We ran LDA on InGaSeTe (R3m) and found that its unit cell volume (hexagonal axes) is 344.6 Å³ and its number of formula units Z is 3.
When CrMn2Se4 (P-1) is calculated with r2SCAN, the unit cell volume is 141.5 Å³ and the number of formula units Z is 1.
We ran PET-OMat-S (machine-learned potential) on SnCdPbSe3 (Cm) and found that its unit cell volume is 656.3 Å³, its number of atoms in the cell is 24 and its volume per atom is 27.35 Å³.
We ran r2SCAN on CuGe12Si16P3 (P1) and found that its unit cell volume is 661.8 Å³ and its number of formula units Z is 1.
When Ta2Ru (I4/mmm) is calculated with PBEsol, the unit cell volume is 97.27 Å³ and the number of formula units Z is 2.
We ran GFN1-xTB (tight binding) on SnSiGe2 (I-42d) and found that its unit cell volume is 403.2 Å³ and its number of formula units Z is 4.
We ran r2SCAN on TaGaYBaN3 (P21/m) and found that its unit cell volume (Z = 4) is 496.4 Å³.
We ran B3LYP on Ga2Ag2GeO6 (C2/m) and found that its unit cell volume is 289.2 Å³, its number of atoms in the cell is 22 and its volume per atom is 13.14 Å³.
When Sn2La4I3 (P-3m1) is calculated with r²SCAN+rVV10, the unit cell volume (9 atoms) is 341.9 Å³ and the volume per atom is 37.99 Å³.
We ran r2SCAN on Mn21W2C6 (Fm-3m) and found that its unit cell volume is 1219 Å³ and its number of formula units Z is 4.
We ran r²SCAN+rVV10 on Y3O4Cl (R-3m) and found that its unit cell volume (hexagonal axes, 48 atoms) is 742.6 Å³.
We ran PET-OMAD-S (machine-learned potential) on TiZrHfN3 (I4mm) and found that its unit cell volume (12 atoms) is 131.1 Å³.